First-principles data

DFT (r2SCAN) gives BaGaAl (space group P-6m2) a G of 28.2 GPa, a modulus of elasticity of 68.5 GPa, a negative ratio of transverse to axial strain of 0.22, a crystal density of 4.34 g/cm³, a bulk modulus (K) of 39.4 GPa and an elastic anisotropy (universal index) of 0.11.